| Crystal | Symmetry | Functional | Conventional cell volume [Å³] | Number of atoms in the cell | Volume per atom [Å³] |
|---|---|---|---|---|---|
| tetragonal Cs2HfClBr5 | I4mm, #107 | WC | 621.9 | 18 | 34.55 |